Simulation summary

* Mg4ZnO5 [No. 12], electron transport: r2SCAN + spin-orbit coupling maximum S²σ/τ at room temperature 2.5 ×10¹⁰ W/(m K² s), maximum S²σ/τ at 600 K 6.8 ×10¹⁰ W/(m K² s), maximum S²σ/τ at 900 K 12 ×10¹⁰ W/(m K² s)
* AgBiSnS3 [P21/m], holes: r2SCAN + spin-orbit coupling (remark: The undoped crystal's own electrons and holes change the coefficient by 10 μV/K or more up to 10¹⁸ per cm³ at 900 K, and the second set's often at heavier doping and lower temperature too. Those values hang on the gap, and on giving electrons and holes the same relaxation time. r2SCAN usually makes a gap too narrow. HSE06 gives these bands a gap of 1.23 eV) maximum S²σ/τ at room temperature 8.5 ×10¹⁰ W/(m K² s), maximum S²σ/τ at 600 K 21 ×10¹⁰ W/(m K² s), maximum S²σ/τ at 900 K 31 ×10¹⁰ W/(m K² s)
* stannite Cu2ZnSiS4 [I-42m], holes: r2SCAN + spin-orbit coupling maximum S²σ/τ at room temperature 16 ×10¹⁰ W/(m K² s), maximum S²σ/τ at 600 K 46 ×10¹⁰ W/(m K² s), maximum S²σ/τ at 900 K 65 ×10¹⁰ W/(m K² s)
* V2O5 [Fdd2], electrons: r2SCAN + spin-orbit coupling maximum S²σ/τ at room temperature 14 ×10¹⁰ W/(m K² s), maximum S²σ/τ at 600 K 21 ×10¹⁰ W/(m K² s), maximum S²σ/τ at 900 K 24 ×10¹⁰ W/(m K² s)
* SrCd2Sb2 [No. 164], p-type carriers: r2SCAN + spin-orbit coupling (remark: The undoped crystal's own electrons and holes change the coefficient by 10 μV/K or more up to 10¹⁸ per cm³ at 300 K, up to 10¹⁹ at 600 K and up to 10¹⁹ at 900 K, and the second set's often at heavier doping and lower temperature too. Those values, of which some even have their sign reversed, hang on the gap, and on giving electrons and holes the same relaxation time. r2SCAN usually makes a gap too narrow. HSE06 gives these bands a gap of 0.40 eV) largest ratio of power factor to scattering time at room temperature with a thermopower of at least 100 μV/K in magnitude 4.5 ×10¹⁰ W/(m K² s)
* CaGeO3 [No. 15], electron transport: HSE06 + spin-orbit coupling maximum S²σ/τ at room temperature 2.7 ×10¹⁰ W/(m K² s), maximum S²σ/τ at 600 K 7.5 ×10¹⁰ W/(m K² s), maximum S²σ/τ at 900 K 13 ×10¹⁰ W/(m K² s)
* SrHfF6 [P21/c], holes: r2SCAN + spin-orbit coupling (remark: The holes are so heavy that they may hop rather than move in bands, which the calculation assumes) maximum S²σ/τ at room temperature 0.79 ×10¹⁰ W/(m K² s), maximum S²σ/τ at 600 K 1.4 ×10¹⁰ W/(m K² s)
* Pt2Sc2O7 [No. 227], electron transport: r2SCAN + spin-orbit coupling maximum S²σ/τ at room temperature 8.5 ×10¹⁰ W/(m K² s), maximum S²σ/τ at 600 K 21 ×10¹⁰ W/(m K² s), maximum S²σ/τ at 900 K 33 ×10¹⁰ W/(m K² s)
* Ca3ZnO4 [No. 31], p-type carriers: r2SCAN + spin-orbit coupling maximum S²σ/τ at room temperature 30 ×10¹⁰ W/(m K² s), maximum S²σ/τ at 600 K 41 ×10¹⁰ W/(m K² s), maximum S²σ/τ at 900 K 45 ×10¹⁰ W/(m K² s)
* BaMgTe2O7 [No. 40], p-type carriers: r2SCAN + spin-orbit coupling maximum S²σ/τ at room temperature 9.8 ×10¹⁰ W/(m K² s), maximum S²σ/τ at 600 K 15 ×10¹⁰ W/(m K² s), maximum S²σ/τ at 900 K 19 ×10¹⁰ W/(m K² s)
* ZnHfO3 [No. 167], p-type carriers: r2SCAN + spin-orbit coupling maximum S²σ/τ at room temperature 16 ×10¹⁰ W/(m K² s), maximum S²σ/τ at 600 K 45 ×10¹⁰ W/(m K² s), maximum S²σ/τ at 900 K 66 ×10¹⁰ W/(m K² s)
* AlTaO4 [C2/m], electrons: HSE06 + spin-orbit coupling maximum S²σ/τ at room temperature 12 ×10¹⁰ W/(m K² s), maximum S²σ/τ at 600 K 25 ×10¹⁰ W/(m K² s), maximum S²σ/τ at 900 K 34 ×10¹⁰ W/(m K² s)
* Li6UO6 [No. 166], p-type carriers: HSE06 + spin-orbit coupling largest ratio of power factor to scattering time at room temperature with a thermopower of at least 100 μV/K in magnitude 7.4 ×10¹⁰ W/(m K² s)
* ZrNiH3 [Cmcm], holes: r2SCAN + spin-orbit coupling (remark: The undoped crystal's own electrons and holes change the coefficient by 10 μV/K or more up to 10²¹ per cm³ at 300 K, up to 10²¹ at 600 K and up to 10²¹ at 900 K, and the second set's often at heavier doping and lower temperature too. Those values hang on the overlap, and on giving electrons and holes the same relaxation time. r2SCAN can close a real gap) maximum S²σ/τ at room temperature 0.030 ×10¹⁰ W/(m K² s), maximum S²σ/τ at 600 K 0.24 ×10¹⁰ W/(m K² s), maximum S²σ/τ at 900 K 0.68 ×10¹⁰ W/(m K² s)
* HgBeTe2 [No. 122], p-type carriers: HSE06 + spin-orbit coupling maximum S²σ/τ at room temperature 5.6 ×10¹⁰ W/(m K² s), maximum S²σ/τ at 600 K 16 ×10¹⁰ W/(m K² s), maximum S²σ/τ at 900 K 31 ×10¹⁰ W/(m K² s)
* LiSO3F [No. 12], electron transport: HSE06 + spin-orbit coupling maximum S²σ/τ at room temperature 3.3 ×10¹⁰ W/(m K² s), maximum S²σ/τ at 600 K 9.1 ×10¹⁰ W/(m K² s), maximum S²σ/τ at 900 K 16 ×10¹⁰ W/(m K² s)
* BaYAgSe2S [No. 63], electron transport: r2SCAN + spin-orbit coupling maximum S²σ/τ at room temperature 3.7 ×10¹⁰ W/(m K² s), maximum S²σ/τ at 600 K 11 ×10¹⁰ W/(m K² s), maximum S²σ/τ at 900 K 20 ×10¹⁰ W/(m K² s)
* BaMg2(PO4)2 [R-3], holes: HSE06 + spin-orbit coupling maximum S²σ/τ at room temperature 14 ×10¹⁰ W/(m K² s), maximum S²σ/τ at 600 K 23 ×10¹⁰ W/(m K² s), maximum S²σ/τ at 900 K 24 ×10¹⁰ W/(m K² s)
* ScSiTe3 [No. 162], p-type carriers: r2SCAN + spin-orbit coupling (remark: The undoped crystal's own electrons and holes change the coefficient by 10 μV/K or more up to 10¹⁸ per cm³ at 600 K and up to 10¹⁹ at 900 K, and the second set's often at heavier doping and lower temperature too. Those values hang on the gap, and on giving electrons and holes the same relaxation time. r2SCAN usually makes a gap too narrow. HSE06 gives these bands a gap of 0.97 eV) maximum S²σ/τ at room temperature 6.7 ×10¹⁰ W/(m K² s), maximum S²σ/τ at 600 K 17 ×10¹⁰ W/(m K² s), maximum S²σ/τ at 900 K 27 ×10¹⁰ W/(m K² s)
* γ′-GaSe, electron transport: r2SCAN + spin-orbit coupling maximum S²σ/τ at room temperature 15 ×10¹⁰ W/(m K² s), maximum S²σ/τ at 600 K 42 ×10¹⁰ W/(m K² s), maximum S²σ/τ at 900 K 74 ×10¹⁰ W/(m K² s)
* Ag2HgGeTe2Se2 [No. 5], p-type carriers: HSE06 + spin-orbit coupling largest ratio of power factor to scattering time at room temperature with a thermopower of at least 100 μV/K in magnitude 4.6 ×10¹⁰ W/(m K² s), largest ratio of power factor to scattering time at 600 K with a thermopower of at least 100 μV/K in magnitude 28 ×10¹⁰ W/(m K² s)
* Ba2Pd(AsO4)2 [No. 12], p-type carriers: HSE06 + spin-orbit coupling (remark: The holes are so heavy that they may hop rather than move in bands, which the calculation assumes) maximum S²σ/τ at room temperature 10 ×10¹⁰ W/(m K² s), maximum S²σ/τ at 600 K 12 ×10¹⁰ W/(m K² s), maximum S²σ/τ at 900 K 11 ×10¹⁰ W/(m K² s)
* SrPdF4 [No. 140], p-type carriers: r2SCAN + spin-orbit coupling (remark: The undoped crystal's own electrons and holes change the coefficient by 10 μV/K or more up to 10¹⁸ per cm³ at 900 K, and the second set's often at heavier doping and lower temperature too. Those values hang on the gap, and on giving electrons and holes the same relaxation time. r2SCAN usually makes a gap too narrow. HSE06 gives these bands a gap of 3.58 eV; The holes are so heavy that they may hop rather than move in bands, which the calculation assumes) maximum S²σ/τ at room temperature 6.3 ×10¹⁰ W/(m K² s), maximum S²σ/τ at 600 K 4.0 ×10¹⁰ W/(m K² s), maximum S²σ/τ at 900 K 2.8 ×10¹⁰ W/(m K² s)
* Cd3ZnO4 [No. 31], electron transport: r2SCAN + spin-orbit coupling (remark: The undoped crystal's own electrons and holes change the coefficient by 10 μV/K or more up to 10¹⁸ per cm³ at 600 K and up to 10¹⁹ at 900 K, and the second set's often at heavier doping and lower temperature too. Those values hang on the gap, and on giving electrons and holes the same relaxation time. r2SCAN usually makes a gap too narrow. HSE06 gives these bands a gap of 1.29 eV) maximum S²σ/τ at room temperature 1.0 ×10¹⁰ W/(m K² s), maximum S²σ/τ at 600 K 3.0 ×10¹⁰ W/(m K² s), maximum S²σ/τ at 900 K 6.0 ×10¹⁰ W/(m K² s)
* rock-salt SrO [Fm-3m], holes: HSE06 + spin-orbit coupling maximum S²σ/τ at room temperature 50 ×10¹⁰ W/(m K² s), maximum S²σ/τ at 600 K 120 ×10¹⁰ W/(m K² s), maximum S²σ/τ at 900 K 160 ×10¹⁰ W/(m K² s)
* Cu2SiTe2Se [No. 36], electron transport: r2SCAN + spin-orbit coupling (remark: The undoped crystal's own electrons and holes change the coefficient by 10 μV/K or more up to 10¹⁹ per cm³ at 600 K and up to 10²⁰ at 900 K, and the second set's often at heavier doping and lower temperature too. Those values hang on the gap, and on giving electrons and holes the same relaxation time. r2SCAN usually makes a gap too narrow. HSE06 gives these bands a gap of 0.94 eV) maximum S²σ/τ at room temperature 11 ×10¹⁰ W/(m K² s), maximum S²σ/τ at 600 K 26 ×10¹⁰ W/(m K² s), maximum S²σ/τ at 900 K 37 ×10¹⁰ W/(m K² s)
* La3WO6(BO3) [No. 173], p-type carriers: r2SCAN + spin-orbit coupling (remark: The holes are so heavy that they may hop rather than move in bands, which the calculation assumes) maximum S²σ/τ at room temperature 8.2 ×10¹⁰ W/(m K² s), maximum S²σ/τ at 600 K 9.7 ×10¹⁰ W/(m K² s), maximum S²σ/τ at 900 K 9.3 ×10¹⁰ W/(m K² s)
* SbS2 [No. 12], p-type carriers: HSE06 + spin-orbit coupling largest ratio of power factor to scattering time at room temperature with a thermopower of at least 100 μV/K in magnitude 11 ×10¹⁰ W/(m K² s)
* Ag2CdGeS4 [Pmn21], holes: HSE06 + spin-orbit coupling maximum S²σ/τ at room temperature 7.9 ×10¹⁰ W/(m K² s), maximum S²σ/τ at 600 K 24 ×10¹⁰ W/(m K² s), maximum S²σ/τ at 900 K 37 ×10¹⁰ W/(m K² s)
* BaSr5O6 [C2/m], holes: HSE06 + spin-orbit coupling maximum S²σ/τ at room temperature 31 ×10¹⁰ W/(m K² s), maximum S²σ/τ at 600 K 45 ×10¹⁰ W/(m K² s), maximum S²σ/τ at 900 K 50 ×10¹⁰ W/(m K² s)
* Na3BeAlSi2O8 [P21212], holes: r2SCAN + spin-orbit coupling maximum S²σ/τ at room temperature 23 ×10¹⁰ W/(m K² s), maximum S²σ/τ at 600 K 22 ×10¹⁰ W/(m K² s), maximum S²σ/τ at 900 K 19 ×10¹⁰ W/(m K² s)
* Ag2MgInF7 weberite, p-type carriers: r2SCAN + spin-orbit coupling (remark: The holes are so heavy that they may hop rather than move in bands, which the calculation assumes) maximum S²σ/τ at room temperature 3.3 ×10¹⁰ W/(m K² s), maximum S²σ/τ at 600 K 3.1 ×10¹⁰ W/(m K² s), maximum S²σ/τ at 900 K 3.2 ×10¹⁰ W/(m K² s)